Computed values

Q: What does r2SCAN give for Ti5Ga2Sb (I4/mcm)?
A: The Bader partial charge averaged over Ti sites is 0.98 e, the Bader partial charge averaged over Ga sites is -1.52 e and the Bader partial charge averaged over Sb sites is -1.86 e.